Calculations on BaGa₂Se₄ in Cccm with r2SCAN+rVV10 yield an average second-order on-site IFC of Ba atoms of 62 N/m, an average second-order on-site IFC of Ga atoms of 160 N/m and an average second-order on-site IFC of Se atoms of 115 N/m.

With r2SCAN, we obtain for rock-salt TiN in Fm3̄m a temperature coefficient of resistance (TCR) at 300 K of 0.43 % per K, a ρ(77 K) of 1.2 μΩ-cm, a 8 nm wire resistivity at 300 K along the best of three axes of 21 μΩ-cm, a current-weighted electron mean free path at 300 K of 3.8 nm, a Drude relaxation time at 300 K of 4.8 fs and an electronic part of the thermal conductivity at 300 K derived from the electrical resistivity via the W–F law of 44 W/m-K.

Calculations on body-centered cubic Li with rev-vdW-DF2 (remark: from a calculation that gave no moduli) yield an elastic stiffness coefficient c44 of 10.8 GPa and an elastic stiffness coefficient c66 of 10.8 GPa. Experiment gives Li (Im-3m) a C44 of 8.8 GPa (bcc, 298 K).

Calculations on Ca₈Bi₃Sb₃ in C2 with r2SCAN+rVV10 yield a shortest Ca–Sb bond length of 3.15 Å and a shortest Ca–Bi bond length of 3.20 Å.